Simulation summary

Compound  Symmetry  Method  ΔE vs. competing phases [meV atom⁻¹]
La2ZnNiO6  R-3  r²SCAN  -34